{"compound": "monoclinic SnIrS", "space_group": "P2_1/c", "method": "r²SCAN", "rms displacement of Sn along the a axis at 298 K [angstrom]": 0.069, "r.m.s. amplitude of vibration of tin parallel to the b axis at 298 K [angstrom]": 0.066, "298 K rms displacement ⟨u_c²⟩^(1/2) of tin atoms [angstrom]": 0.065, "rms displacement of Ir along the a axis at 298 K [angstrom]": 0.062, "r.m.s. amplitude of vibration of iridium parallel to the b axis at 298 K [angstrom]": 0.058, "298 K rms displacement ⟨u_c²⟩^(1/2) of iridium atoms [angstrom]": 0.061}